First-principles data

## GaIn<sub>2</sub>AsSb<sub>2</sub> (P3m1)
r²SCAN results
cell volume V: 185.1 Å³
number of formula units Z: 1

## Bi<sub>4</sub>Se<sub>3</sub> (R-3m)
GGA-PBE results
volume of the conventional unit cell (hexagonal axes, Z = 3): 672.0 Å³

## KGdTe<sub>2</sub> (R-3m)
r²SCAN+rVV10 results
cell volume (hexagonal axes): 426.1 Å³
number of atoms in the cell: 12

## Rb4BeP2 (R-3m)
r²SCAN results
cell volume (hexagonal axes): 760.8 Å³
number of formula units Z: 3

## cubic dirubidium sulfide
optB88-vdW results
unit cell volume: 462.8 Å³
number of formula units Z: 4

## In<sub>7</sub>As<sub>5</sub>Sb<sub>2</sub> (I-4m2)
GGA-PBEsol results
unit cell volume (Z = 2): 839.4 Å³
volume per atom: 29.98 Å³

## AuS2 (C2/c)
r²SCAN+rVV10 results
unit cell volume: 558.5 Å³
number of atoms in the cell: 24

## CoNi<sub>3</sub>Si<sub>8</sub> (Pm-3m)
GGA-PBEsol results
volume of the unit cell: 153.6 Å³
number of atoms in the cell: 12

## LiCuP<sub>3</sub>O<sub>9</sub> (P-1)
r²SCAN results
unit cell volume: 674.8 Å³
number of formula units Z: 4
volume per atom: 12.05 Å³

## Ba<sub>3</sub>Cr<sub>2</sub>S<sub>6</sub> (I4/mmm)
HSE results
volume of the unit cell (22 atoms): 556.4 Å³

## Ba<sub>2</sub>SrCl<sub>6</sub> (Immm)
r²SCAN0 results
unit cell volume: 562.9 Å³
number of formula units Z: 2
volume per atom: 31.27 Å³

## 3R-tungsten(IV) sulfide (R3m)
vdW-DF2 results
unit-cell volume (hexagonal axes): 181.0 Å³
number of formula units Z: 3

## Pb<sub>7</sub>S<sub>2</sub>Se<sub>2</sub>Te<sub>3</sub> (R-3m)
r²SCAN results
unit cell volume (hexagonal axes, Z = 3): 1293 Å³
volume per atom: 30.80 Å³

## CsLaCdTe<sub>3</sub> (Cmcm)
r²SCAN results
unit-cell volume (Z = 4): 984.2 Å³

## MgCdHgZnTe4 (Pm)
MACE-MPA-0 (machine-learned potential) results
volume of the conventional unit cell: 276.2 Å³
number of formula units Z: 1

## MgZn<sub>2</sub>Se<sub>3</sub> (Imm2)
r²SCAN results
conventional cell volume: 286.7 Å³
number of formula units Z: 2
volume per atom: 23.89 Å³